Calculated properties

At the r²SCAN+rVV10 level, Sr<sub>4</sub>OI<sub>6</sub> in P6<sub>3</sub>mc shows a vibrational entropy at 50 K of 107 J/(mol K), a vibrational entropy at 100 K of 240 J/(mol K), a vibrational entropy at 200 K of 407 J/(mol K), a vibrational entropy at 298 K of 512 J/(mol K), a vibrational entropy at 600 K of 701 J/(mol K) and a vibrational entropy at 1000 K of 839 J/(mol K). At the r²SCAN+U level, chromium(III) oxyhydroxide (CrO(OH)) in Pmn2<sub>1</sub> shows a C<sub>V</sub>,m at 50 K of 2.4 J/(mol K), a C<sub>V</sub>,m at 100 K of 13.2 J/(mol K), a C<sub>V</sub>,m at 200 K of 38.4 J/(mol K), a C<sub>V</sub>,m at 298 K of 54.8 J/(mol K), a C<sub>V</sub>,m at 600 K of 77.2 J/(mol K) and a C<sub>V</sub>,m at 1000 K of 88.4 J/(mol K).